DFT results

At the DFT (r2SCAN) level, Ti2RhGe2 in P4/mbm, no. 127 (remark: metallic, and in good metals electrons carry most of the heat) shows a bulk modulus divided by modulus of rigidity of 1.67, a compressional wave velocity of 6.32 km/s, a transverse elastic wave velocity v_t of 3.64 km/s, an average speed of sound of 4.05 km/s, a Θ_D of 483 K and a κ_ph,min of 1.2 W/mK.